DFT results

compound, symmetry, system, functional, median free path (heat carriers) [nm], median speed (heat carriers) [km/s], median lifetime (heat carriers) [ps]
Al2CuO4, Cm, temp. 300 K, r2SCAN, 24, 3.8, 6.4
La2BaSe4, Pnma, temp. 300 K, r²SCAN+rVV10, 13, 1.7, 8.0
SrNb2O4, Pbcm, at 600 K, r2SCAN, 14, 3.5, 4.4
Fe-langasite NbFe3Sr3Si2O14, -, temp. 300 K, r²SCAN+U, 2.2, 2.0, 1.2
WZn2O4, C2/c, temp. 300 K, r²SCAN+U, 13, 2.5, 4.4
Cu2HgSnSe2S2, C2, at 300 K, r2SCAN, 74, 1.9, 42
BiY2O2, I4/mmm, temp. 300 K, r2SCAN, 4.8, 2.4, 2.0
BeZn3S4, P-43m, temp. 600 K, r2SCAN, 66, 3.0, 20
ordered PtSe0.25S0.75, P-4m2, temp. 600 K, r2SCAN, 68, 2.3, 28
ScCaS2F, P4/nmm, temp. 600 K, r2SCAN, 6.6, 3.2, 1.9
β-TiAl2O5, Cmcm, temp. 300 K, r2SCAN, 95, 4.6, 19
CdNaSb, Pnma, temp. 300 K, r²SCAN+rVV10, 18, 1.6, 11
Bi2Ba2O2Se3, C2/m, temp. 600 K, r²SCAN+rVV10, 5.9, 1.6, 3.8
ZnBa2Se3, Pnma, temp. 600 K, r²SCAN+rVV10, 11, 1.8, 5.7
WMn2Se4, P1, temp. 600 K, r2SCAN, 27, 1.8, 13
η-Mn3N2, I4/mmm, temp. 300 K, r2SCAN, 24, 3.0, 10
CoNiMg14O16, Pmmm, temp. 600 K, r²SCAN+U, 86, 5.7, 16
ReBa2LiN4, P21/m, temp. 300 K, r2SCAN, 26, 2.1, 11
sulvanite (VCu3S4), -, temp. 600 K, r2SCAN, 49, 2.3, 21
ordered Cd0.5Zn0.5Te, I-42d, temp. 300 K, r²SCAN+rVV10, 170, 1.8, 82
Al2Fe3Si4, Cmcm, temp. 600 K, r2SCAN, 9.8, 4.2, 2.3
Sc2S3, R-3, temp. 300 K, r2SCAN, 44, 3.4, 11
layered Li2MnO3, C2/m, at 300 K, r²SCAN+U, 28, 5.1, 5.0
genthelvite (Be3Zn4Si3O12S), -, temp. 300 K, r2SCAN, 270, 3.6, 55